{"compound": "CdInAsS", "space_group": "R3m", "method": "the Wannier-Mott model (on r2SCAN's masses and permittivity)", "calculated E_b of the optical-gap exciton [eV]": 0.01}